Simulation summary

Compound, Space group, System, Method, Remark, Result
BaCo₂GeAs, I4mm, -, r²SCAN, -, Ba 5d projected DOS at the Fermi level (states/eV per Ba atom) 0.28; Co 3d projected DOS at the Fermi level (states/eV per Co atom) 0.73; Ge 4s projected DOS at the Fermi level (states/eV per Ge atom) 0.021; Ge 4p projected DOS at the Fermi level (states/eV per Ge atom) 0.31; As 4s projected DOS at the Fermi level (states/eV per As atom) 0.020; As 4p projected DOS at the Fermi level (states/eV per As atom) 0.27
NbWS₂Te₂, P3m1, -, HSE06, -, theoretical E_g 0.0 eV
Sc8OSe4S3, R-3m, -, r²SCAN, -, L* (CIELAB colour) 74; CIELAB a* -1; color parameter b* 28; CIELAB chroma C* 28
Ti₃V₂As₃, P6₃/mcm, -, r²SCAN, -, Curie temperature 53 K; magnetic ordering temperature in the mean-field approximation 62 K; Curie–Weiss θ 62 K; magnon bandwidth W 282 meV
Rb₂VBr₆, Immm, -, r2SCAN+U+rVV10, -, G-modulus 7.7 GPa; Young's modulus 20.1 GPa; ν 0.31; crystallographic density D_x 4.22 g/cm3; bulk modulus B 18.0 GPa; A^U 2.7
Zr₂PdSi₂, Immm, -, HISS, -, D(E) averaged from about 0.2 eV below to about 0.2 eV above E_F 0.415 states/eV per atom
Mn2Co4Zn2C, I4/mmm, -, r²SCAN, -, unsigned quadrupole coupling constant (QCC) of Co 50.2 MHz; position of the highest-frequency peak in the cobalt NQR spectrum 10.3 MHz; V_zz at the Zn nucleus 0.84 ×10²¹ V/m²; EFG asymmetry parameter η at the Zn site 0.00; unsigned quadrupole coupling constant (QCC) of Zn 2.49 MHz; position of the highest-frequency peak in the zinc NQR spectrum 0.746 MHz
Ti8C4O3N, R-3m, -, r²SCAN, -, volume-normalised absorption cross-section of a small spherical particle in water over 400–700 nm 27 μm²/μm³; volume-normalised absorption cross-section of a small spherical particle in water over 700–1350 nm 6.3 μm²/μm³
YSc5Rh6, Cmmm, -, r²SCAN, -, unscreened free-carrier plasma energy ħω_p 4.49 eV; smallest principal Drude plasma energy ħω_p 4.37 eV; lowest plasmon energy 11.04 eV; Q_LSP (−ε′/ε″) at 633 nm 0.51; opaque-surface solar absorptance α_sol 41 %; visible transmittance T_vis at a film thickness of 10 nm 46 %
CaAgScTe₃, C2/m, -, r2SCAN+rVV10, -, C11 80.2 GPa; C12 27.9 GPa; C13 37.7 GPa; C22 88.1 GPa; C23 34.6 GPa; C33 72.9 GPa
KPt₂, Fd3̄m, -, r²SCAN, -, ΔH_f -0.3 eV per atom
Al3N2As, Cmc21, +2.25% biaxial strain in the (001) plane, DD-r2SCANH, -, theoretical smallest direct gap 3.189 eV
Bi₀.₅Sc₀.₅FeO₃, R3c, substitutionally disordered alloy, r2SCAN+U, -, volume 12 A^3/atom
Rb₂GeSe₃, C2/m, -, r2SCAN + spin-orbit coupling, -, "intrinsic Seebeck coefficient along the direction of highest electrical conductivity at 900 K -614 μV/K; undoped Seebeck coefficient along the second-best conducting direction at 900 K -851 μV/K; thermopower S at 900 K (undoped, direction of third-highest electrical conductivity) -511 μV/K"
KFeCl2F, P4/mmm, -, r2SCAN+U, -, max. atomic-sphere spin moment m_s 3.38 μ_B
CeTh₃S₈, I4/mmm, -, r²SCAN, -, energy separation ΔE to the next valence band 0.03 eV
HfTaF₆, Fm3̄m, -, WC, "doubtful: a missing or small moment may come from starting with too little spin, or none; without LO-TO splitting", maximum zone-center phonon frequency (no LO-TO splitting) 570 1/cm
SrMg₂Pt₃, P6/mmm, -, r²SCAN, -, V_zz at the Mg nucleus -2.56 ×10²¹ V/m²; EFG asymmetry parameter η at the Mg site 0.00; unsigned quadrupole coupling constant (QCC) of Mg 12.3 MHz; position of the highest-frequency peak in the magnesium NQR spectrum 3.70 MHz
KNaGe₂As₂, -, "slab cut parallel to the (112̄0) plane, ≈8 Å thick, Na → Ag substitution at the outermost Na sites", PBEsol, "doubtful: the cells may differ in a second way, such as a distortion that only some of them made, so their differences needn't come from the stated change", ionization potential 3.4 eV
C14 CeOs₂, -, -, PBEsol + spin-orbit coupling, -, ρ (I ∥ a) at 300 K 140 μΩ·cm; c-axis resistivity at 300 K 72 μΩ·cm
Mg₂SeS, R3̄m, -, HSE06, -, theoretical minimum direct band gap 3.74 eV
DyOs2, P63/mmc, "(10-11) surface, ending in Os over DyOs", r²SCAN, -, E_vac − E_F 3.6 eV
F-43m AlAs(110) on Cmcm Al2TiO5(010), -, -, r2SCAN+rVV10, -, ideal work of separation (W_sep) 0.585 J/m2; closest atomic contact across the interface 1.83 Å; interface dipole Δ 0.0946 eV
Ag₂AuSbSe₄, I4̄, -, r2SCAN+rVV10, -, average Bader charge of Ag 0.33 e; average Bader charge of Au 0.05 e; average Bader charge of Sb 1.11 e; average Bader charge of Se -0.46 e